formula; space group; system; theory; remark; result
Ag3 Se4 Te2; C2/m, #12; -; r²SCAN+rVV10; -; ρλ figure of merit along the worst transport axis 119 ×10⁻¹⁶ Ω m²
Br8 Cs1 H2 Tc1; P-1, #2; -; r²SCAN+rVV10; -; ΔHf -0.66 eV atom⁻¹
Ag3 Pt1 Sc4; P4/mmm, #123; -; PBEsol; -; "DOS near EF (about ±0.2 eV) 0.814 states/eV per atom; arithmetic mean of the Voigt and Reuss shear moduli 33.01 GPa; VRH-averaged elastic modulus E 89.47 GPa; C11 130.4 GPa; C12 92.30 GPa; C13 89.52 GPa"
Bi2 Ni1 Ti6; P-62m, #189; -; r²SCAN; -; "shortest Ti–Ni distance 2.45 angstrom; shortest Ti–Bi distance 2.91 angstrom"
In3 Mn1 Ti4; P4/mmm, #123; -; r²SCAN with spin–orbit coupling; -; local orbital moment on Mn for spin quantisation along the c axis 0.005 μ_B
TlSbF4; P21/c; -; r²SCAN; without LO-TO splitting; highest-frequency Γ mode without LO–TO splitting 554 cm^-1
Pd5 Zn3; Pbam, #55; -; r²SCAN; -; "number of electrons in occupied 4d states per Pd atom 9.5; occupied Pd 4d band center relative to the Fermi level -2.72 eV; number of electrons in occupied 3d states per Zn atom 10; occupied Zn 3d band center relative to the Fermi level -7.08 eV"
Fe1 Ni4 Pd4; C2/m, #12; -1% biaxial strain in the (100) plane; HSE06; -; calculated band gap Eg 0.00 eV
orthorhombic GdFeO3; -; -; r²SCAN+U; -; "modulus of elasticity in shear 88 GPa; elastic modulus (E) 228 GPa"
Ge1 Sc1 Ta1; I4/mmm, #139; -; r²SCAN; -; Fermi-level density of states 0.67 per eV per atom
Ag1 F5 Li4; R-3m, #166; -; r²SCAN; -; B0 78 GPa
Sc1 Si1 V1; Pnma, #62; -; r²SCAN; -; average volume per atom 16.9 A^3/atom